DFT results

compound  symmetry  method  unit cell volume (Z = 1) [Å³]  volume per atom [Å³]
tetragonal Ni$_{9}$SbSn$_{2}$  #123  MACE-MPA-0 (machine-learned potential)  154.7  12.89